Computed values

Crystal	Symmetry	Functional	Result
CaAgCl4	#140	optB88-vdW	unit cell volume 587.8 Å³; number of formula units Z 4
simple cubic Sb	-	SCAN	unit cell volume 29.19 Å³; number of atoms in the cell 1; volume per atom 29.19 Å³